DFT results

Fe4IrIn5 [P4/mmm]; PBEsol+DMFT; Sommerfeld coefficient 148.8 mJ/(mol K²)
zirconium silicate (ZrSiO4) [I4_1/amd]; r2SCAN, quasi-harmonic to first order, at constant pressure, with the electrons' part, if any; heat capacity at constant pressure at 300 K (r2SCAN) 100.2 J/(mol K) [experimental value: heat capacity 98.4 J/(mol K) (zircon, 298 K)]
Y-Sc-Cu compound YScCu4 [F-43m]; r2SCAN; energy above hull (E_hull) 77 meV per atom; cohesion energy 4.12 eV/atom; density of states at the Fermi level 0.83 per eV per atom; band-structure Sommerfeld coefficient γ_band 11.82 mJ/(mol K²); density 6.80 g cm⁻³
CoB [Pnma], +4.5% shear strain between [001] and [010]; PBEsol+DMFT; Sommerfeld coefficient 0.750 mJ/(mol K²) [experimental value: unstrained CoB (Pnma): Sommerfeld coefficient 0.66 mJ/(mol K²)]
TaMnRuGa [F-43m]; PBEsol+DMFT; Sommerfeld coefficient 19.708 mJ/(mol K²)
Fe-Ni compound FeNi [Fd-3m]; r2SCAN; energy above hull (E_hull) 98 meV per atom; cohesion energy 4.67 eV/atom; density of states at the Fermi level 0.83 per eV per atom; band-structure Sommerfeld coefficient γ_band 3.92 mJ/(mol K²); density 8.49 g cm⁻³ [experimental value: FeNi (tetrataenite, P4/mmm): density 8.28 g/cm³]
lanthanum nickel silicide LaNi3Si [P4mm]; r2SCAN; energy above hull (E_hull) 64 meV per atom; cohesion energy 5.01 eV/atom; density of states at the Fermi level 0.62 per eV per atom; band-structure Sommerfeld coefficient γ_band 7.35 mJ/(mol K²); density 7.23 g cm⁻³
vanadium tantalum carbide VTaC [P2_1/m], using the TiTaC cell parameters; PBEsol+DMFT; Sommerfeld coefficient 3.042 mJ/(mol K²)
erbium cobalt bromide Er6CoBr10 [P-1]; r2SCAN+rVV10; C_V at 50 K 207 J/(mol K); C_V at 100 K 335 J/(mol K); C_V at 200 K 398 J/(mol K); C_V at 298 K 411 J/(mol K); C_V at 600 K 422 J/(mol K); C_V at 1000 K 423 J/(mol K)
F1 Mo1 Se2 [R-3m]; PBEsol+DMFT (remark: doubtful: the cell's symmetry or starting geometry may have kept it from a lower structure); Sommerfeld coefficient 5.972 mJ/(mol K²)
YScC [P21/m]; r2SCAN+rVV10; energy above hull (E_hull) 32 meV per atom; cohesion energy 5.90 eV/atom; density of states at the Fermi level 0.43 per eV per atom; band-structure Sommerfeld coefficient γ_band 3.03 mJ/(mol K²); density 3.95 g cm⁻³
Rh-Co compound Rh4Co [C2/m]; PBEsol+DMFT; Sommerfeld coefficient 31.880 mJ/(mol K²)
ruthenium monoboride (RuB) [Immm]; r2SCAN; phonon entropy at 50 K 1.0 J/(mol K); phonon entropy at 100 K 6.4 J/(mol K); phonon entropy at 200 K 20.6 J/(mol K); phonon entropy at 298 K 33.6 J/(mol K); phonon entropy at 600 K 63.0 J/(mol K); phonon entropy at 1000 K 87.0 J/(mol K)
Cu1 S7 Si1 Tb3 [P6_3]; r2SCAN; phonon entropy at 50 K 35 J/(mol K); phonon entropy at 100 K 112 J/(mol K); phonon entropy at 200 K 250 J/(mol K); phonon entropy at 298 K 352 J/(mol K); phonon entropy at 600 K 547 J/(mol K); phonon entropy at 1000 K 697 J/(mol K)
a-C0.8Si0.2 (2.629 g/cm3); r2SCAN+rVV10 (remark: a learned potential made the glass); vibrational entropy at 300 K 0.932 k_B per atom; zero-point energy 138 meV per atom
Nb-V-Mo compound NbVMo [Imma]; r2SCAN; energy above hull (E_hull) 38 meV per atom; cohesion energy 5.65 eV/atom; density of states at the Fermi level 0.46 per eV per atom; band-structure Sommerfeld coefficient γ_band 3.27 mJ/(mol K²); density 8.25 g cm⁻³
magnesium nickel boride MgNi4B [P6/mmm]; r2SCAN; energy above hull (E_hull) 100 meV per atom; cohesion energy 4.59 eV/atom; density of states at the Fermi level 0.60 per eV per atom; band-structure Sommerfeld coefficient γ_band 8.40 mJ/(mol K²); density 6.58 g cm⁻³
Sc6CoRu5 [Immm]; r2SCAN; energy above hull (E_hull) 6 meV per atom; cohesion energy 5.55 eV/atom; density of states at the Fermi level 0.64 per eV per atom; band-structure Sommerfeld coefficient γ_band 18.2 mJ/(mol K²); density 7.12 g cm⁻³
Co-Ni-Pt compound Co2NiPt [P4/mmm]; r2SCAN; energy above hull (E_hull) 16 meV per atom; cohesion energy 5.05 eV/atom; density of states at the Fermi level 0.67 per eV per atom; band-structure Sommerfeld coefficient γ_band 6.28 mJ/(mol K²); density 12.81 g cm⁻³; ΔE_f with SOC -0.098 eV/atom
strontium calcium gold arsenide SrCaAuAs [F-43m]; r2SCAN+rVV10; C_V at 50 K 51.2 J/(mol K); C_V at 100 K 80.8 J/(mol K); C_V at 200 K 94.4 J/(mol K); C_V at 298 K 97.2 J/(mol K); C_V at 600 K 99.2 J/(mol K); C_V at 1000 K 99.6 J/(mol K)
Cl1 Cr1 Po1 [Pmmn]; r2SCAN+rVV10; energy above hull (E_hull) 37 meV per atom; cohesion energy 3.28 eV/atom; density of states at the Fermi level 0.30 per eV per atom; band-structure Sommerfeld coefficient γ_band 2.10 mJ/(mol K²); density 6.35 g cm⁻³; ΔE_f with SOC -0.737 eV/atom
scandium iridium silicide Sc2Ir3Si4 [Cmce]; r2SCAN; energy above hull (E_hull) 45 meV per atom; cohesion energy 6.33 eV/atom; density of states at the Fermi level 0.38 per eV per atom; band-structure Sommerfeld coefficient γ_band 8.10 mJ/(mol K²); density 9.48 g cm⁻³; ΔE_f with SOC -0.973 eV/atom
La2NiPt [Amm2]; r2SCAN, harmonic, at constant volume; harmonic heat capacity at 298 K by r2SCAN 98.4 J/(mol K)
ScNbCo2 [P4/mmm]; PBEsol+DMFT; Sommerfeld coefficient 17.772 mJ/(mol K²)
FeSn2 alloyed with Sb at 8 of 16 Sn positions; r2SCAN (remark: it fails the test of stability); ΔV/V on formation from the elements -15.1 %; enthalpy of formation 0.132 eV/atom; energy relative to the lowest-energy decomposition products 0.16 eV/atom
Fe-Os-Al compound FeOsAl4 [Pmc2_1]; PBEsol+DMFT; Sommerfeld coefficient 13.422 mJ/(mol K²)
Tc-Pt compound Tc3Pt [P6_3/mmc]; r2SCAN; energy above hull (E_hull) 0.0 meV per atom; cohesion energy 6.42 eV/atom; density of states at the Fermi level 0.34 per eV per atom; band-structure Sommerfeld coefficient γ_band 3.24 mJ/(mol K²); density 14.13 g cm⁻³; ΔE_f with SOC -0.305 eV/atom
Ti-Ni-Al compound TiNi3Al2 [P4/mmm]; PBEsol+DMFT; Sommerfeld coefficient 14.676 mJ/(mol K²)
La-Ni-Al compound LaNi2Al5 [Immm]; r2SCAN+DMFT at 600 K with a fixed double counting; share of the density of states projected onto magnetic ions at the poorer gap edge in dynamical mean-field theory (0 if there is no gap or a wide band sets it) 0.00 %; electronic heat capacity coefficient by DMFT 6.32 mJ/(mol K²)
Ca-Mg-Bi compound CaMg5Bi4 [P-3m1]; PBEsol; wavenumber of the lowest-lying optical phonon at the Brillouin zone centre (negative if imaginary) 32.75 1/cm; linear CTE α_avg (300 K) 16.73 ppm/K; thermodynamic Grüneisen parameter γ_th at 300 K 1.414; Cp (300 K) 243.9 J/(mol K); entropy at 298.15 K 417.0 J/(mol K)
beta-SrBr2 [Fm-3m]; r2SCAN, harmonic, at constant volume; harmonic heat capacity at 298 K by r2SCAN 73.5 J/(mol K) [experimental value: SrBr2 (P4/n): heat capacity 18.01 cal/(mol K) (298 K)]
Ti-Nb-V compound Ti6Nb2V [C2/m]; r2SCAN; energy above hull (E_hull) 58 meV per atom; cohesion energy 5.02 eV/atom; density of states at the Fermi level 1.20 per eV per atom; band-structure Sommerfeld coefficient γ_band 25.47 mJ/(mol K²); density 5.59 g cm⁻³